Simulation summary

Si$_2$BP (I$\bar{4}$2d, tetragonal) by DFT-HSE06 → cell volume 241.9 Å³, number of atoms in the cell 16
RhNi$_3$Nb$_4$ (Pmmm, orthorhombic) by DFT-HSE06 → unit cell volume (8 atoms) 114.2 Å³, volume per atom 14.28 Å³
Au$_3$Zr$_2$Al (P4/mmm, tetragonal) by DFT-r2SCAN → unit cell volume 109.6 Å³, number of atoms in the cell 6
Bi$_2$MnSr (I4/mmm, tetragonal) by DFT-r2SCAN → unit-cell volume (16 atoms) 489.9 Å³
CuNa$_4$KO$_2$Se (P4/mmm, tetragonal) by vdW-DF3-opt1 → unit cell volume (9 atoms) 184.2 Å³, volume per atom 20.47 Å³
TiNb2Mn3 (P4/mmm) by PET-OMat-S (machine-learned potential) → unit cell volume 84.39 Å³, number of atoms in the cell 6, volume per atom 14.07 Å³
BeZnCuGaS4 (I-4) by DFT-r2SCAN → conventional cell volume 284.3 Å³, number of formula units Z 2, volume per atom 17.77 Å³
Al$_2$Ga$_3$Y (C2/c, monoclinic) by DFT-r2SCAN → unit-cell volume 457.2 Å³, number of formula units Z 4, volume per atom 19.05 Å³
MgSrBaS$_2$Br$_2$ (Cmcm, orthorhombic) by PET-MAD-S 1.6 (machine-learned potential) → unit-cell volume 791.1 Å³, number of atoms in the cell 28
Be2Si2P3Bi (C2) by DFT (LDA) → unit cell volume 292.2 Å³, number of atoms in the cell 16
cation-ordered wurtzite WZn$_3$N$_4$ by r2SCAN+rVV10 → unit cell volume (16 atoms) 193.1 Å³, volume per atom 12.07 Å³
TaNb4Cu4Si4 (I4/m) by DFT-r2SCAN → conventional cell volume (26 atoms) 371.0 Å³